{"formula": "LaAuAl intermetallic", "sg": "Pnma", "case": "(1 0 1) facet, terminated by La over LaAu", "xc": "DFT (r2SCAN)", "tensile surface stress averaged over directions [N/m]": 1.1}
{"formula": "Rb2KCrH6", "sg": "Fm-3m", "xc": "r2SCAN shifted to the HSE06 gap", "onset of direct absorption at 10 per μm [eV]": 6.16, "direct absorption at 589 nm [per μm]": 0.00, "efficiency of an ideal solar cell 0.5 μm thick by direct absorption [%]": 0.0}
{"formula": "scheelite strontium tungsten oxide", "sg": "I41/a", "xc": "hybrid DFT (HSE06)", "calculated smallest direct gap [eV]": 6.072}
{"formula": "Sr2SiSe2S2", "sg": "P21/m", "case": "electron carriers", "xc": "HSE06 with spin–orbit coupling", "Seebeck coefficient at 900 K (doping 1e+18 per cm³) [μV/K]": -634, "Seebeck coefficient at 900 K (doping 1e+19 per cm³) [μV/K]": -436, "Seebeck coefficient at 900 K (doping 1e+20 per cm³) [μV/K]": -246, "Seebeck coefficient at 900 K (doping 1e+21 per cm³) [μV/K]": -101}
{"formula": "strontium titanium trioxide", "sg": "P4mm", "case": "O-site F (F_O), crystallographic site 1b, atomic coordinates (0.5, 0.5, 0.02)", "xc": "hybrid DFT (HSE06)", "remark": "By its imaginary polar vibration the perfect crystal would distort at 0 K, and these numbers are for the undistorted form", "transition level above valence band (+1/0) [eV]": 3.36, "transition level below conduction band (+1/0) [eV]": 0.00}
{"formula": "Mg3Zn8Al intermetallic", "sg": "R3m", "xc": "DFT (r2SCAN)", "remark": "metallic, and in good metals electrons carry most of the heat", "bulk over shear modulus": 3.13, "longitudinal sound speed [km/s]": 4.46, "transverse sound speed [km/s]": 2.11, "mean sound speed [km/s]": 2.38, "Debye temperature [K]": 282, "minimum lattice thermal conductivity [W/(m K)]": 0.77}
{"formula": "cesium cobalt arsenide CsCo20As6", "sg": "P-3m1", "xc": "DFT (r2SCAN)", "formation energy [eV per atom]": -0.03}
{"formula": "potassium strontium lead fluoride K2SrPbF8", "sg": "P2/m", "xc": "DFT (r2SCAN)", "quadrupole coupling size (Sr) [MHz]": 64.6, "highest NQR line (Sr) [MHz]": 10.5, "field gradient Vzz (Pb) [×10²¹ V/m²]": 28.7, "field gradient's asymmetry (Pb)": 0.19}
{"formula": "CoPt8", "sg": "I4/mmm", "xc": "HSE03", "calculated band gap [eV]": 0.00}
{"formula": "Sr2Co3O5", "sg": "Cmmm", "xc": "DFT (LDA)", "net magnetic moment [μB per atom]": 0.61}
{"formula": "CaIn6Bi2", "sg": "C2/m", "xc": "r2SCAN+rVV10", "interband ε2 (0.5 eV)": 148, "interband ε2 (0.75 eV)": 87, "interband ε2 (1 eV)": 59, "interband ε2 (1.25 eV)": 47, "interband ε2 (1.5 eV)": 36, "interband ε2 (2 eV)": 26}
{"formula": "amorphous Zr58Pb37Ba5 oxide", "xc": "r2SCAN+rVV10", "remark": "a learned potential made the glass; this method failed its lab check; its conductivities tend to be low", "Allen-Feldman thermal conductivity (600 K) [W/(m K)]": 0.681}